Zr3Ti3Pb2 (space group P-6m2, No. 187) / MACE-MPA-0 (machine-learned potential) / lowest zone-centre optic mode frequency (negative when imaginary): 48.32 cm^-1
I4/mmm La2BiO2(101) on F-43m InP(110) / r²SCAN+rVV10 / shortest nearest-neighbor distance across the interface: 2.26 Å / dipole potential step across the interface: -3.19 eV
PtAg3 (space group P63/mmc, No. 194), started as Cmcm / PET-OMAD-S (machine-learned potential) / θD^el: 180.0 K
GdCdAsO (space group P4/nmm, No. 129), -2.4% biaxial strain in the (001) plane, other dimensions held / HLE17 / largest on-site spin moment: 6.585 μ_B
CaYAgTeSe2 (space group Cmcm, No. 63) / r²SCAN+rVV10 / energy above the ground-state hull: 98 meV atom⁻¹ / cohesive energy per atom: 4.49 eV/atom / density ρ: 5.47 g/cm³ / SOC-corrected formation energy: -1.544 eV/atom
SnGeS3 (space group P21/c) / SCAN / formation energy per atom: -0.42 eV/atom
HgGeTe (space group P3m1, No. 156) / r²SCAN + spin-orbit coupling (remark: The undoped crystal's own electrons and holes change the coefficient by 10 μV/K or more up to 10²¹ per cm³ at 300 K, up to 10²¹ at 600 K and up to 10²¹ at 900 K, and the second set's often at heavier doping and lower temperature too. Those values, of which some even have their sign reversed, hang on the overlap, and on giving electrons and holes the same relaxation time. r2SCAN can close a real gap. HSE06 gives these bands no gap) / σa/τ (undoped, 300 K): 260 ×10¹⁸ per Ω m s / σa/τ (undoped, 600 K): 260 ×10¹⁸ per Ω m s / σa/τ (undoped, 900 K): 270 ×10¹⁸ per Ω m s / relaxation-time-normalized electrical conductivity of the undoped crystal parallel to the c axis at 300 K: 350 ×10¹⁸ per Ω m s / relaxation-time-normalized electrical conductivity of the undoped crystal parallel to the c axis at 600 K: 350 ×10¹⁸ per Ω m s / relaxation-time-normalized electrical conductivity of the undoped crystal parallel to the c axis at 900 K: 350 ×10¹⁸ per Ω m s
C16H14CaO8 (space group C2/c, No. 15) / r²SCAN / r2SCAN band gap before spin-orbit correction: 3.14 eV
Tl2AgNp2Se6 (space group P-1, No. 2) / HSE06 / calculated VBM–CBM gap: 0.22 eV
Na2BiInO4 (space group P2/m, No. 10) / r²SCAN / average volume per atom: 13.7 Å³ per atom
SnTe (space group Pnma) / HSE06 + spin-orbit coupling / Seebeck coefficient Sc of the undoped material at 300 K: 636 uV/K / Seebeck coefficient Sc of the undoped material at 600 K: 371 uV/K / Seebeck coefficient Sc of the undoped material at 900 K: 257 uV/K
TiAgCuSn (space group F-43m) / LDA / average volume per atom: 15.9 Å³ per atom
ZnSnF6 (space group R-3), O on F's site, in the growth that favours it most / r²SCAN with HSE06 band edges / defect formation energy at the valence band maximum (q = 0): 1.96 eV / defect formation energy at the valence band maximum (q = -1): 5.97 eV
Fe5Ga2Si (space group I4/mmm, No. 139) / MACE-MPA-0 (machine-learned potential) / formation energy per atom: -0.20 eV/atom
amorphous Si3N4, Se on N's site, mean over sites / HSE06 (remark: this method missed its lab check in oxides; a learned potential made the glass) / vertical (Franck–Condon) +2 → +1 transition level above the VBM: 1.07 eV / E_CBM − ε_vert(+2→+1): 3.10 eV / vertical (Franck–Condon) 0 → +1 transition level above the VBM: 0.72 eV / E_CBM − ε_vert(0→+1): 3.45 eV / vertical (Franck–Condon) 0 → -1 transition level above the VBM: 3.34 eV / E_CBM − ε_vert(0→-1): 0.83 eV
Mn3Pd6Pb (space group C2/m, No. 12) / r²SCAN / maximum local moment m_max: 4.19 μ_B / spontaneous magnetization: 0.00 T / absolute spin polarisation at the Fermi level: 34 % / lowest energy among non-FM spin configurations, referenced to FM: -148 meV per magnetic atom